Compound & Symmetry & Case & Method & Remark & Formation enthalpy [eV atom⁻¹] \\
\hline
samarium molybdenum manganese germanide Sm2MoMn3Ge4 & Pm & - & r²SCAN & - & -0.38 \\
Ru5Rh intermetallic & Amm2 & - & r²SCAN & - & 0.00 \\
Fr3NiFe2O6 & P-3 & - & r2SCAN+U & - & -1.51 \\
Ti7Ru & I4/mmm & - & PET-OMat-S (machine-learned potential) & - & -0.13 \\
Au2SbSe3 & P-1 & NSP calculation & r2SCAN+rVV10 & - & -0.11 \\
calcium iron oxide Ca2Fe7O11 & C2/m & - & r2SCAN+rVV10 & - & -1.97 \\
Mg2CuAs2O8 & P-1 & - & WC & doubtful: it includes the strain energy of another functional's geometry & -1.65 \\
CaBi & P63/mmc & - & PBEsol & - & -0.80 \\
Ta2NbW3 intermetallic & R-3m & - & HSE06 & - & 0.02 \\
YNi2Ge2 & P4/nmm & - & MACE-MPA-0 (machine-learned potential) & - & -0.70 \\
GaAlBi2 intermetallic & I-42d & - & LDA & - & 0.07 \\
full-Heusler SnHfRu2 & - & - & r²SCAN & - & -0.68 \\